First-principles data

With r2SCAN, we obtain for silicon sesquitelluride (C2, no. 5) a magnetization M of 0.00 μB/atom.

Calculations on Co₆AuP₄ (P-6m2, no. 187) with r2SCAN yield a magnetization M of 0.00 μB/atom.

Calculations on cadmium hafnate (R3c, no. 161) with r2SCAN yield a magnetization M of 0.00 μB/atom.

Calculations on Co3Ru (P-6m2) with r2SCAN yield a magnetization M of 0.00 μB/atom.

With r2SCAN, we obtain for Zr₂As₃Se (P4mm, no. 99) a magnetization M of 0.00 μB/atom.

With PBEsol, we obtain for Co₃Ni₃Pt₂ (Pmmn, no. 59) (superlattice with a 2 + 2 repeat) a magnetization M of 0.98 μB/atom.

Calculations on PdNi₂Al (P4/mmm, no. 123) (P = 2.5 GPa) with LDA yield a magnetization M of 0.06 μB/atom.

Calculations on K₂Ag₃Br₈ (C2/m, no. 12) with r²SCAN+rVV10 yield a magnetization M of 0.00 μB/atom.

With r²SCAN+U, we obtain for spinel CoFe2O4 (Fd-3m) a magnetization M of 1.00 μB/atom. Measurements on CoFe2O4 (Fd-3m) find a saturation moment per atom of 0.529 μB (spinel, 0 K).

Calculations on Hf₈MnPd₃ (P4/mmm, no. 123) with r2SCAN yield a magnetization M of 0.00 μB/atom.

With r²SCAN+rVV10, we obtain for K₃NpCl₆ (R-3, no. 148) a magnetization M of 0.40 μB/atom.

Calculations on NiCu (Pm-3m, no. 221) with LDA yield a magnetization M of 0.06 μB/atom.

Calculations on CrNbO4 (P2/c) with r²SCAN+U yield a magnetization M of 0.00 μB/atom.

Calculations on CsHgSbTe₃ (Pbca, no. 61) with r2SCAN yield a magnetization M of 0.00 μB/atom.

With PBEsol, we obtain for Y₃Co₇Pt₂ (R-3m, no. 166) a magnetization M of 0.70 μB/atom.

With r2SCAN, we obtain for MnCo (Pm-3m, no. 221) (+1.2% biaxial strain parallel to (110)) a magnetization M of 2.03 μB/atom.